HSE06 predicts that strontium dioxide (SrO2) in #15 has a unit-cell volume (Z = 4) of 181.7 Å³ and a volume per atom of 15.14 Å³.
r2SCAN predicts that AgBaO2 in #123 has a conventional cell volume (4 atoms) of 66.98 Å³.